DFT results

Calculations on Sb3PoO9 [Cmcm] with DFT (r2SCAN) yield an effective mass of electrons of 3.40 m_0.